[r2SCAN+rVV10] CuSbS3 (R-3): ΔEf = -0.25 eV atom⁻¹
[r2SCAN] BaAu5 (10-10) (P6/mmm), top layer half a layer of BaAu, then Au: surface energy per unit area = 0.83 J/m^2